Calculated properties

[PBEsol] NiAs-type CoS (P63/mmc): unit cell volume = 47.55 Å³, number of atoms in the cell = 4